First-principles data

crystal & symmetry & theory & Mn 3d contribution to N(E$_{F}$) in states per eV per Mn atom & Rh 4d contribution to N(E$_{F}$) in states per eV per Rh atom & Cu 3d contribution to N(E$_{F}$) in states per eV per Cu atom & Zn 3d contribution to N(E$_{F}$) in states per eV per Zn atom \\
\hline
Mn-Rh-Cu-Zn compound MnRhCuZn & I$\bar{4}$m2, #119 & r2SCAN & 0.12 & 0.16 & 0.036 & 0.004 \\